We ran DFT (r2SCAN) on Sc3AuAl3Ge2 in P-62m and found that its resistivity–mean free path product along the worst axis is 37.9 ×10⁻¹⁶ Ω m².

When TiNbGe in P-62m is calculated with DFT (r2SCAN), the resistivity–mean free path product along the worst axis is 37.9 ×10⁻¹⁶ Ω m².

We ran r²SCAN+rVV10 on Cs3AgCa2Cl9 in P-3m1 and found that its resistivity–mean free path product along the worst axis is 580 ×10⁻¹⁶ Ω m² and its spin polarisation of the current is -100 %.

When Pd2Pt9Zn in P4/mmm is calculated with DFT (r2SCAN), the resistivity–mean free path product along the worst axis is 9.77 ×10⁻¹⁶ Ω m².

When Hf4S in P2/c is calculated with DFT (r2SCAN), the resistivity–mean free path product along the worst axis is 29.4 ×10⁻¹⁶ Ω m².

We ran DFT (r2SCAN) on TiW3 in Immm and found that its resistivity–mean free path product along the worst axis is 11.7 ×10⁻¹⁶ Ω m².

When LaCo2Zn5 in Immm is calculated with DFT (r2SCAN), the resistivity–mean free path product along the worst axis is 23.5 ×10⁻¹⁶ Ω m².

When Sc5HfAg4 in P4/mmm is calculated with DFT (r2SCAN), the resistivity–mean free path product along the worst axis is 31.2 ×10⁻¹⁶ Ω m².